Computed values

crystal & symmetry & case & method & remark & result \\
\hline
orthorhombic Y₂Au₂Zn & Cmmm & - & HSE06 hybrid DFT & - & density of states within about 0.2 eV of the Fermi level 0.521 states/eV per atom \\
tetragonal Ca₂PtAu & P4/mmm & - & r2SCAN meta-GGA & doubtful & density of states within about 0.2 eV of the Fermi level 0.405 states/eV per atom \\
orthorhombic WMo₂VC₄ & Pmm2 & - & r2SCAN-L & - & density of states within about 0.2 eV of the Fermi level 0.455 states/eV per atom \\
tetragonal Nb₃Cu₂ & I4/mmm & at 4 GPa & DFT (PBEsol) & - & density of states within about 0.2 eV of the Fermi level 0.608 states/eV per atom \\
cubic InAlO₃ & Pm3̄m & - & DFT-LDA & - & density of states within about 0.2 eV of the Fermi level 0.284 states/eV per atom \\
rhombohedral Sr₂CuAl & R3m & - & HISS+SOC & - & density of states within about 0.2 eV of the Fermi level 0.703 states/eV per atom; mean Fermi velocity 4.217 10⁵ m/s \\
Ti6ZnSn & P4/mmm & +1.5% biaxial strain in the (001) plane, other dimensions held & SOGGA & - & density of states within about 0.2 eV of the Fermi level 1.141 states/eV per atom \\
Y3Ru2In & P4/mmm & - & DFT-LDA & - & density of states within about 0.2 eV of the Fermi level 0.516 states/eV per atom \\
C40 VSi₂ & - & +1% uniaxial strain along [0001] & DFT (PBEsol) & - & density of states within about 0.2 eV of the Fermi level 0.605 states/eV per atom; energy relative to the unstrained cell 1.752 meV/atom; uniaxial stress, positive in tension 4.293 GPa \\
rhombohedral Pt₃In₄ & R3̄m & - & DFT-LDA & - & density of states within about 0.2 eV of the Fermi level 0.379 states/eV per atom \\
tetragonal RhGe₂ & I4/mcm & - & HISS & - & density of states within about 0.2 eV of the Fermi level 0.313 states/eV per atom \\
orthorhombic ordered Ge₁.₅Si₀.₅C & Imm2 & at 5 GPa & r2SCAN meta-GGA & - & density of states within about 0.2 eV of the Fermi level 0.221 states/eV per atom \\